Calculated properties

revTPSS predicts that K2BiNbO6 (space group Fm-3m) has a cell volume V of 561.5 Å³ and a number of formula units Z of 4.
DFT-LDA gives Ge2SeTe (space group R-3m) a conventional cell volume (hexagonal axes) of 278.0 Å³, a number of formula units Z of 3 and a volume per atom of 23.16 Å³.
PET-OMat-S (machine-learned potential) predicts that trigonal Ge$_{3}$C (space group #156) has a volume of the conventional unit cell of 70.27 Å³, a number of atoms in the cell of 4 and a volume per atom of 17.57 Å³.
r2SCAN meta-GGA gives triclinic BaCrHfO$_{6}$ (space group #2) a volume of the conventional unit cell of 546.8 Å³, a number of formula units Z of 4 and a volume per atom of 15.19 Å³.
PET-MAD-S 1.6 (machine-learned potential) gives w-BN a unit-cell volume (4 atoms) of 23.56 Å³.
r²SCAN+rVV10 gives ScPtNiIn (space group I-4m2) a unit cell volume (Z = 2) of 129.8 Å³.
DFT (PBE) gives YReSi (space group P4/nmm) a volume of the conventional unit cell (6 atoms) of 114.6 Å³.
r2SCAN meta-GGA gives hexagonal NaBe$_{6}$Sc$_{4}$Si$_{12}$O$_{36}$ (space group #175) a volume of the conventional unit cell of 728.6 Å³, a number of formula units Z of 1 and a volume per atom of 12.35 Å³.
r²SCAN+rVV10 predicts that Cs2GeBr2F4 (space group I4/mmm) has a unit cell volume of 422.3 Å³ and a number of formula units Z of 2.
r2SCAN meta-GGA predicts that Ta3Si4Ge2 (space group C2) has a volume of the conventional unit cell of 269.3 Å³ and a number of formula units Z of 2.
r2SCAN meta-GGA predicts that monoclinic Ca$_{4}$Pd$_{2}$Zn$_{3}$ (space group #12) has a volume of the conventional unit cell (18 atoms) of 428.9 Å³.
r2SCAN meta-GGA gives monoclinic Gd$_{4}$PdO$_{7}$ (space group #12) a unit cell volume (24 atoms) of 330.0 Å³.